r2SCAN+rVV10 gives Ba8Sb5Br (No. 82) a Br 4p orbital occupancy per atom of 5.8 and a Br 4p-band center vs. VBM (occupied states) of -4.71 eV.
r²SCAN gives Th7Ir3 (No. 186) a Th 6d orbital occupancy per atom of 2.8, an occupied Th 6d band center relative to the Fermi level of -2.07 eV, a Th 5f orbital occupancy per atom of 0.5, an occupied Th 5f band center relative to the Fermi level of -1.76 eV, an Ir 5d orbital occupancy per atom of 7.8 and an occupied Ir 5d band center relative to the Fermi level of -3.25 eV.
r²SCAN predicts that Sc4AuC2Sb (No. 187) has a Sc 3d orbital occupancy per atom of 1.8, an Au 5d orbital occupancy per atom of 9.7, an occupied Au 5d band center relative to the Fermi level of -5.02 eV, a C 2p orbital occupancy per atom of 3.5, an occupied C 2p band center relative to the Fermi level of -2.25 eV and a Sb 5s orbital occupancy per atom of 1.7.
r²SCAN gives LaBSe3 (No. 33) a La 5d orbital occupancy per atom of 1.7, a La 4f orbital occupancy per atom of 0.2, a La 4f-band center vs. VBM (occupied states) of -1.30 eV, a B 2p orbital occupancy per atom of 2.3, a Se 4p orbital occupancy per atom of 4.4 and a Se 4p-band center vs. VBM (occupied states) of -2.23 eV.
r²SCAN predicts that marcasite-type MnSb2 (Pnnm) has a Mn 3d orbital occupancy per atom of 5.6, an occupied Mn 3d band center relative to the Fermi level of -3.21 eV, a Sb 5s orbital occupancy per atom of 1.8, an occupied Sb 5s band center relative to the Fermi level of -9.42 eV, a Sb 5p orbital occupancy per atom of 3.5 and an occupied Sb 5p band center relative to the Fermi level of -2.92 eV.
r²SCAN gives potassium heptafluoroniobate(V) (K2NbF7) (No. 14) a K 3p orbital occupancy per atom of 6.0, a K 3p-band center vs. VBM (occupied states) of -8.97 eV, a Nb 4d orbital occupancy per atom of 2.1, a Nb 4d-band center vs. VBM (occupied states) of -3.34 eV, a F 2p orbital occupancy per atom of 5.6 and a F 2p-band center vs. VBM (occupied states) of -1.58 eV.
r2SCAN+rVV10 predicts that C15H18O3S (No. 4) has a C 2p orbital occupancy per atom of 2.9, a C 2p-band center vs. VBM (occupied states) of -4.33 eV, a H 1s orbital occupancy per atom of 0.7, a H 1s-band center vs. VBM (occupied states) of -4.91 eV, an O 2p orbital occupancy per atom of 4.7 and an O 2p-band center vs. VBM (occupied states) of -3.29 eV.
r²SCAN predicts that Ba2AgAu6Sn (No. 12) has a Sn 5s orbital occupancy per atom of 1.7, an occupied Sn 5s band center relative to the Fermi level of -7.42 eV, a Sn 5p orbital occupancy per atom of 3.2 and an occupied Sn 5p band center relative to the Fermi level of -3.06 eV.
r2SCAN+rVV10 gives TiOF2 (C2221) a Ti 3d orbital occupancy per atom of 1.8, a Ti 3d-band center vs. VBM (occupied states) of -2.92 eV, an O 2p orbital occupancy per atom of 4.7, an O 2p-band center vs. VBM (occupied states) of -1.38 eV, a F 2p orbital occupancy per atom of 5.5 and a F 2p-band center vs. VBM (occupied states) of -2.94 eV.
r²SCAN gives La3Rh4Al7 (No. 12) an Al 3p orbital occupancy per atom of 2.0 and an occupied Al 3p band center relative to the Fermi level of -3.08 eV.
r2SCAN+rVV10 gives Tl3Zn2Cl2F5 (No. 139) a Tl 6s orbital occupancy per atom of 1.9, a Tl 6s-band center vs. VBM (occupied states) of -2.99 eV, a Tl 6p orbital occupancy per atom of 0.5, a Tl 6p-band center vs. VBM (occupied states) of -3.88 eV, a Zn 3d orbital occupancy per atom of 10 and a Zn 3d-band center vs. VBM (occupied states) of -5.47 eV.
r²SCAN gives SrCuSF (No. 129) a Cu 3d orbital occupancy per atom of 9.8, a Cu 3d-band center vs. VBM (occupied states) of -1.98 eV, a S 3p orbital occupancy per atom of 5.2, a S 3p-band center vs. VBM (occupied states) of -3.76 eV, a F 2p orbital occupancy per atom of 5.8 and a F 2p-band center vs. VBM (occupied states) of -5.87 eV.
r2SCAN+U+rVV10 predicts that RbAg2MnBr6 (No. 1) has a Br 4p orbital occupancy per atom of 5.5 and an occupied Br 4p band center relative to the Fermi level of -2.33 eV.
r²SCAN gives BaCa2Al2Ge2 (Immm) a Ge 4p orbital occupancy per atom of 3.8 and an occupied Ge 4p band center relative to the Fermi level of -1.96 eV.
r²SCAN predicts that Mg4In (No. 87) has an In 5s orbital occupancy per atom of 1.7, an occupied In 5s band center relative to the Fermi level of -5.66 eV, an In 5p orbital occupancy per atom of 3.6 and an occupied In 5p band center relative to the Fermi level of -2.65 eV.
r²SCAN gives Sr6GaRu2O12 (No. 12) an O 2p orbital occupancy per atom of 5.1 and an occupied O 2p band center relative to the Fermi level of -3.76 eV.
r²SCAN gives PtAgAu6 (No. 123) a Pt 5d orbital occupancy per atom of 9.2, an occupied Pt 5d band center relative to the Fermi level of -2.32 eV, an Ag 4d orbital occupancy per atom of 9.9, an occupied Ag 4d band center relative to the Fermi level of -4.51 eV, an Au 5d orbital occupancy per atom of 9.8 and an occupied Au 5d band center relative to the Fermi level of -4.17 eV.
r2SCAN+rVV10 predicts that La2NF2 (No. 164) has a La 5d orbital occupancy per atom of 1.4, an occupied La 5d band center relative to the Fermi level of -3.42 eV, a La 4f orbital occupancy per atom of 0.2, an occupied La 4f band center relative to the Fermi level of -3.58 eV, a N 2p orbital occupancy per atom of 4.0 and an occupied N 2p band center relative to the Fermi level of -3.26 eV.
r2SCAN+rVV10 predicts that TlBaNpS4 (I4mm) has a Np 5f orbital occupancy per atom of 3.9, a Np 5f-band center vs. VBM (occupied states) of -1.22 eV, a S 3p orbital occupancy per atom of 4.6 and a S 3p-band center vs. VBM (occupied states) of -2.03 eV.
r2SCAN+rVV10 gives SrPb3Sn2Se6 (No. 12) a Se 4p orbital occupancy per atom of 4.7 and a Se 4p-band center vs. VBM (occupied states) of -2.75 eV.
r²SCAN gives GdLuS3 (No. 63) a Gd 5d orbital occupancy per atom of 1.8, a Gd 4f orbital occupancy per atom of 7.1, a Gd 4f-band center vs. VBM (occupied states) of -4.86 eV, a Lu 5d orbital occupancy per atom of 1.9, a Lu 4f orbital occupancy per atom of 14 and a Lu 4f-band center vs. VBM (occupied states) of -4.19 eV.
r²SCAN predicts that Y2Pt4GaAl (No. 164) has an Y 4d orbital occupancy per atom of 2.0, an occupied Y 4d band center relative to the Fermi level of -2.93 eV, a Pt 5d orbital occupancy per atom of 9.0, an occupied Pt 5d band center relative to the Fermi level of -3.50 eV, a Ga 4s orbital occupancy per atom of 1.2 and an occupied Ga 4s band center relative to the Fermi level of -7.12 eV.
r²SCAN predicts that Sr11Ir4O24 (I41/a) has an Ir 5d orbital occupancy per atom of 5.9, an occupied Ir 5d band center relative to the Fermi level of -5.39 eV, an O 2p orbital occupancy per atom of 5.0 and an occupied O 2p band center relative to the Fermi level of -2.54 eV.
r²SCAN gives K3ReF8 (No. 186) a K 3p orbital occupancy per atom of 6.0, a K 3p-band center vs. VBM (occupied states) of -11.89 eV, a Re 5d orbital occupancy per atom of 4.0, a Re 5d-band center vs. VBM (occupied states) of -4.84 eV, a F 2p orbital occupancy per atom of 5.6 and a F 2p-band center vs. VBM (occupied states) of -4.31 eV.
r²SCAN gives La2MgIn2 (C2/m) an In 5p orbital occupancy per atom of 2.5 and an occupied In 5p band center relative to the Fermi level of -1.32 eV.
r2SCAN+U gives LiCe2TiO6 (P21/c) a Ce 5d orbital occupancy per atom of 1.3, a Ce 5d-band center vs. VBM (occupied states) of -4.51 eV, a Ce 4f orbital occupancy per atom of 0.9, a Ce 4f-band center vs. VBM (occupied states) of -1.45 eV, a Ti 3d orbital occupancy per atom of 1.9 and a Ti 3d-band center vs. VBM (occupied states) of -4.70 eV.
r²SCAN predicts that Zr2VPtN (No. 123) has a N 2p orbital occupancy per atom of 4.1 and an occupied N 2p band center relative to the Fermi level of -5.29 eV.
r²SCAN predicts that YGa3Al2 (No. 15) has an Al 3p orbital occupancy per atom of 2.1 and an occupied Al 3p band center relative to the Fermi level of -3.65 eV.
r²SCAN predicts that SrCa3GeSi3 (No. 25) has a Ge 4s orbital occupancy per atom of 1.5, an occupied Ge 4s band center relative to the Fermi level of -8.74 eV, a Ge 4p orbital occupancy per atom of 3.6, an occupied Ge 4p band center relative to the Fermi level of -2.67 eV, a Si 3p orbital occupancy per atom of 3.6 and an occupied Si 3p band center relative to the Fermi level of -2.74 eV.
r2SCAN+rVV10 gives KAuTe2 (No. 127) a K 3p orbital occupancy per atom of 6.0, a K 3p-band center vs. VBM (occupied states) of -13.98 eV, an Au 5d orbital occupancy per atom of 9.6, an Au 5d-band center vs. VBM (occupied states) of -4.52 eV, a Te 5s orbital occupancy per atom of 1.9 and a Te 5s-band center vs. VBM (occupied states) of -10.85 eV.
r2SCAN+U gives MnTcO4F (C2/m) a F 2p orbital occupancy per atom of 5.7 and a F 2p-band center vs. VBM (occupied states) of -3.52 eV.
r²SCAN gives ZrCoGa5 (No. 123) a Zr 4d orbital occupancy per atom of 3.3, an occupied Zr 4d band center relative to the Fermi level of -3.06 eV, a Co 3d orbital occupancy per atom of 8.0, an occupied Co 3d band center relative to the Fermi level of -2.08 eV, a Ga 4s orbital occupancy per atom of 1.0 and an occupied Ga 4s band center relative to the Fermi level of -7.18 eV.